First-principles data

At the LDA level, TiBrCl in P4/nmm (remark: another spin order may be lower) shows a total spin moment of 2.00 μB per formula unit.
At the r2SCAN level, Na2CdSiS4 in I-4 shows a total spin moment of 0.00 μB per formula unit.
According to OFR2, MnCo2Zn in Fm-3m (remark: other calculations of this phase find no net moment) has a total spin moment of 3.36 μB per formula unit.
At the PBEsol level, Hg3InS4 in I-42m shows a total spin moment of 0.00 μB per formula unit.
At the r2SCAN level, Li$_{2}$PtGa$_{2}$ in R-3m shows a total spin moment of 0.00 μB per formula unit.
At the r2SCAN+rVV10 level, AlSe$_{2}$ in P-3m1 shows a total spin moment of 0.00 μB per formula unit.
According to r2SCAN, Li$_{7}$BiO$_{6}$ in R3m has a total spin moment of 0.00 μB per formula unit.
At the r2SCAN level, BaMn$_{2}$Sn$_{2}$ in I4/mmm shows a total spin moment of 0.00 μB per formula unit.
At the r2SCAN+rVV10 level, K2NaP in P63/mmc shows a total spin moment of 0.00 μB per formula unit.
At the r2SCAN+rVV10 level, BaAgAmSe$_{3}$ in Cmcm shows a total spin moment of 6.0 μB per formula unit.
According to r2SCAN, Re$_{2}$RuIr in P-6m2 has a total spin moment of 0.00 μB per formula unit.
According to r2SCAN+D4, Hg$_{5}$Al$_{2}$Br$_{8}$ in P-1 has a total spin moment of 0.00 μB per formula unit.
According to r2SCAN+rVV10, U$_{8}$VMo$_{2}$Tc in Pmmm has a total spin moment of 0.00 μB per formula unit.
According to PBEsol, Mn$_{3}$ZnN antiperovskite (remark: other calculations of this phase find no net moment) has a total spin moment of 3.81 μB per formula unit.
According to r2SCAN, CaV2O5 in Pmmn (remark: not the ground state) has a total spin moment of 2.0 μB per formula unit.
At the PBEsol level, Sc$_{3}$Rh$_{3}$SiP$_{2}$ in P-62m shows a total spin moment of 0.00 μB per formula unit.
According to r2SCAN, MnFe$_{3}$PtPd in Pmm2 (remark: another spin order may be lower) has a total spin moment of 13.67 μB per formula unit.
At the PBEsol level, RuCo$_{2}$GeSi$_{2}$ in P4mm (remark: another spin order may be lower) shows a total spin moment of 0.78 μB per formula unit.
At the r2SCAN+rVV10 level, Sn$_{2}$(BF$_{4}$)F$_{3}$ in P1 shows a total spin moment of 0.00 μB per formula unit.
At the r2SCAN+rVV10 level, KLaMo2O8 in C2/m shows a total spin moment of 0.00 μB per formula unit.
According to r2SCAN, Ca$_{3}$Tl$_{8}$O$_{4}$ in P-3m1 has a total spin moment of 0.00 μB per formula unit.
According to r2SCAN+rVV10, InAlTe$_{3}$ in Cc has a total spin moment of 0.00 μB per formula unit.
At the r2SCAN+U level, BaNd2CuO5 in P4/mbm (remark: 4f moments left out) shows a total spin moment of 1.00 μB per formula unit.
At the r2SCAN level, NaBa$_{4}$Y$_{2}$B$_{8}$O$_{18}$IBr$_{2}$ in P4$_{2}$nm shows a total spin moment of 0.00 μB per formula unit.
According to HSE06, BaAg2O2 in I41/amd has a total spin moment of 0.00 μB per formula unit.
According to r2SCAN+rVV10, K3AsSe4 in R3c has a total spin moment of 0.00 μB per formula unit.
According to r2SCAN, VPbO$_{2}$ in R-3m (remark: another spin order may be lower) has a total spin moment of 1.91 μB per formula unit.
At the r2SCAN+D4 level, BiGeTe$_{3}$ in R-3 shows a total spin moment of 0.00 μB per formula unit.
At the r2SCAN level, W2Si in Fddd shows a total spin moment of 0.00 μB per formula unit.
At the r2SCAN level, VCr$_{3}$Pt$_{12}$ in Im-3m (remark: another spin order may be lower) shows a total spin moment of 10.31 μB per formula unit.
According to r2SCAN+rVV10, NbV4Co in F-43m (remark: another spin order may be lower) has a total spin moment of 2.60 μB per formula unit.
At the r2SCAN level, VWSi$_{4}$N$_{8}$ in Pmma shows a total spin moment of 0.00 μB per formula unit.